ZrV₂C (space group Cmcm) by MACE-MPA-0 (machine-learned potential) => cell volume V (16 atoms) 206.0 Å³, volume per atom 12.88 Å³
6H-SrIrO3 (space group C2/c) by r2SCAN => cell volume V 762.0 Å³, number of formula units Z 12, volume per atom 12.70 Å³
Hg5STe4 (space group R3m) by Stillinger-Weber (force field) => cell volume V (hexagonal axes) 952.4 Å³, number of atoms in the cell 30
hexagonal dinickel phosphide by r2SCAN => cell volume V (Z = 3) 97.92 Å³